monoclinic Zn3MgSe2Te2 [Pm] | PET-OMat-S (machine-learned potential) | unit cell volume 219.9 Å³ | number of formula units Z 1
monoclinic Ga2In4Te3Se3 [Cm] | rVV10 | unit cell volume 768.0 Å³ | number of atoms in the cell 24 | volume per atom 32.00 Å³
monoclinic ordered Hf0.25Zr0.25Ti0.5O2 [P2] | PET-OMat-S (machine-learned potential) | unit cell volume 139.1 Å³ | number of atoms in the cell 12 | volume per atom 11.59 Å³
BaBe3O4 [P6322] | r²SCAN | unit cell volume (Z = 2) 172.6 Å³
Kr [R-3m] | MACE-MPA-0+D3(BJ) (machine-learned potential) | unit cell volume (hexagonal axes) 449.7 Å³ | number of atoms in the cell 9
trigonal LiNb6In2B3Bi2 [P-3m1] | r²SCAN | unit cell volume (Z = 1) 247.4 Å³
hexagonal Mo3TiN4 [P-6m2] | PET-MAD-S 1.6 (machine-learned potential) | unit cell volume 79.45 Å³ | number of formula units Z 1 | volume per atom 9.931 Å³
hexagonal ZnCaPH [P6_3mc] | r²SCAN | unit cell volume 132.8 Å³ | number of atoms in the cell 8
triclinic H2AlI5 [P1] | HSE06+D3 | unit cell volume (8 atoms) 311.8 Å³
tetragonal CaBeTe2 [I-42d] | HSE | unit cell volume 460.6 Å³ | number of formula units Z 4 | volume per atom 28.78 Å³
tetragonal Zr2Ge [I4/mcm] | r²SCAN | unit cell volume (Z = 4) 240.5 Å³ | volume per atom 20.04 Å³
monoclinic Al2ScInS6 [Cm] | MACE-MPA-0+D3(BJ) (machine-learned potential) | unit cell volume (20 atoms) 408.3 Å³
tetragonal PtCo [P4/nmm] | r²SCAN | unit cell volume (4 atoms) 52.80 Å³
HfZrIrPd [F-43m] | r²SCAN | unit cell volume (Z = 4) 286.9 Å³ | volume per atom 17.93 Å³
tetragonal Al4RhLaSi2 [P4/mmm] | r²SCAN | unit cell volume 145.1 Å³ | number of atoms in the cell 8 | volume per atom 18.14 Å³
B1 magnesium oxide | PBE+D3 | unit cell volume 74.95 Å³ | number of atoms in the cell 8 | volume per atom 9.369 Å³
tetragonal FeMnCaP2 [I-4m2] | r²SCAN | unit cell volume 167.6 Å³ | number of formula units Z 2
triclinic CoCdMgAs2O8 [P1] | GGA-PBEsol | unit cell volume (13 atoms) 165.1 Å³
trigonal plutonium sesquioxide [P-3m1] | GGA-PBEsol | unit cell volume 70.04 Å³ | number of formula units Z 1
monoclinic Ag2Mo3 [C2/m] | GGA-PBEsol | unit cell volume 156.7 Å³ | number of atoms in the cell 10
KBePO4 [Pna21] | r2SCAN+rVV10 | unit cell volume (28 atoms) 343.8 Å³
orthorhombic Be4BaAs2Se2 [Amm2] | rev-vdW-DF2 | unit cell volume 379.3 Å³ | number of formula units Z 2
ThOs4B4 [P42/n] | r²SCAN | unit cell volume 230.8 Å³ | number of atoms in the cell 18 | volume per atom 12.82 Å³
tetragonal RhLaGeO [P4/nmm] | r²SCAN | unit cell volume (8 atoms) 148.1 Å³ | volume per atom 18.51 Å³